{"formula": "BaLaCuTe₃", "sg": "#11", "xc": "r²SCAN+SOC", "spin splitting ΔEVB [meV]": 0.00, "α (VB spin splitting) [eV Å]": 0.00, "conduction-band spin splitting [meV]": 0.00, "coefficient α of the linear-in-k spin splitting in the conduction band [eV Å]": 0.00}
{"formula": "amorphous Ge–As–Se–S (18 at.% Ge, 32 at.% As, 31 at.% Se and 19 at.% S)", "xc": "r²SCAN+rVV10", "remark": "a learned potential made the glass", "optical dielectric constant": 7.59, "zero-frequency dielectric constant": 10.4}
{"formula": "CsCdPuCl6", "sg": "Imma", "xc": "r²SCAN+U", "volume [Å³ per atom]": 37.5}
{"formula": "HfB2O5", "sg": "P21/c", "xc": "r2SCAN", "wavenumber of the highest-lying longitudinal polar phonon [cm^-1]": 1314}
{"formula": "polar orthorhombic HfO₂", "sg": "#29", "case": "Mg_Hf-Ti_Hf complex", "xc": "HSE06", "remark": "Mg_Hf–Ti_Hf(-4) may not be converged", "net magnetic moment of the defect with charge -4 [μ_B]": 2}
{"formula": "ordered LiBaSb₀.₅As₀.₅", "sg": "#187", "case": "O_As center, in the growth that favours it most", "xc": "r²SCAN+rVV10 with HSE06 band edges", "midgap formation energy [eV]": 1.84}
{"formula": "Mo₂MnRu₃Zn₂", "sg": "#224", "xc": "r2SCAN", "magnetic moment [Bohr magnetons per atom]": 0.00}
{"formula": "ordered Na₀.₅Li₀.₅VO₃", "sg": "#15", "xc": "r²SCAN shifted to the HSE06 gap", "refractive index at 589 nm at 18° to the c axis": 1.91, "refractive index for 589 nm light polarised parallel to the b-axis": 1.99, "principal refractive index at 589 nm (40° from a)": 2.02}
{"formula": "2H-MoS₂", "sg": "#194", "xc": "r²SCAN+D4", "calculated isolated monolayer bandgap [eV]": 1.74}
{"formula": "BaCuZn₄", "sg": "#12", "xc": "r2SCAN", "partial DOS of Ba 5d states at EF per eV and Ba atom": 1.06, "partial DOS of Cu 3d states at EF per eV and Cu atom": 0.078, "partial DOS of Zn 3d states at EF per eV and Zn atom": 0.007}
{"formula": "ZrSnO₄", "sg": "#65", "xc": "HSE06", "calculated minimum vertical band gap [eV]": 3.894}
{"formula": "Tl4TiO4", "sg": "P21/m", "xc": "r2SCAN", "calculated smallest direct gap [eV]": 1.33}
{"formula": "CaIr3Ge2", "sg": "P6/mmm", "xc": "r2SCAN", "unscreened plasma energy of the conduction electrons [eV]": 6.01, "lowest principal unscreened plasma frequency [eV]": 3.19, "lowest-energy plasmon [eV]": 18.42, "−Re(ε)/Im(ε) at a wavelength of 633 nm": 0.28, "opaque-surface solar absorptance α_sol [%]": 36, "light transmittance τv of a 10 nm layer [%]": 30}
{"formula": "K₂Ti₄O₉", "sg": "#12", "case": "at 600 K", "xc": "r2SCAN", "3rd-order/2nd-order force ratio in percent for thermal displacements with classical statistics": 21, "percentage contribution of four-phonon processes to the scattering of heat-carrying phonons": 18, "100 × κC/(κP + κC)": 48}
{"formula": "V4C3", "sg": "R-3m", "xc": "r2SCAN", "volume [Å³ per atom]": 9.8}
{"formula": "YCrUO₆", "sg": "#163", "xc": "r²SCAN+U", "hull distance [meV atom⁻¹]": 50, "density ρ [g cm⁻³]": 6.65}